orthorhombic Mn3Al5 in Cmmm, No. 65
functional: r2SCAN meta-GGA
shear modulus: 86.0 GPa
modulus of elasticity: 200 GPa
Poisson's ratio σ: 0.16
ρ: 4.40 g/cm³
inverse volume compressibility: 99.1 GPa
universal anisotropy index A^U: 0.31

monoclinic YMg9Au3 in C2/m, No. 12
functional: r2SCAN meta-GGA
shear modulus: 29.1 GPa
modulus of elasticity: 75.6 GPa
Poisson's ratio σ: 0.30
ρ: 5.58 g/cm³
inverse volume compressibility: 62.2 GPa
universal anisotropy index A^U: 0.61

Te6S3O20 in Pm
functional: r2SCAN+D4
shear modulus: 18 GPa
modulus of elasticity: 45 GPa

tetragonal NbNi6Zn in P4/mmm, No. 123
functional: r2SCAN meta-GGA
shear modulus: 94.3 GPa
modulus of elasticity: 246 GPa
Poisson's ratio σ: 0.31
ρ: 9.23 g/cm³
inverse volume compressibility: 212 GPa
universal anisotropy index A^U: 0.93